First-principles data

r2SCAN meta-GGA run on Ti₃PtGa₂(001) slab [#123], Ga termination above Ti and Pt and, on the other side, Ti termination above Ga, Ti and Pt finished: mean surface energy = 2.35 J/m², mean tensile surface stress averaged over directions = -0.2 N/m
GGA-PBEsol run on Nb33B6N14 [P321] finished: volume = 13 Å³ per atom
r2SCAN+rVV10 with HSE06 band edges run on Cs₂RbGe₂Br₇ [#12], bromine vacancy, site 2b at 0 0.5 0, in equilibrium with the phases into which the crystal would decompose (remark: further charges may be stable) finished: formation energy with Fermi level at valence band top (charge +1) = 0.28 eV, formation energy with Fermi level at valence band top (charge 0) = 1.32 eV, formation energy with Fermi level at valence band top (charge -1) = 2.38 eV
r2SCAN meta-GGA run on Pr₂SbO₅F [#14], Sb-121 Mossbauer data finished: isomer shift against InSb (Sb) = 7.96 mm/s, quadrupole coupling (Sb) = -2.99 mm/s, field gradient Vzz (Sb) = 6.81 ×10²¹ V/m², field gradient's asymmetry (Sb) = 0.12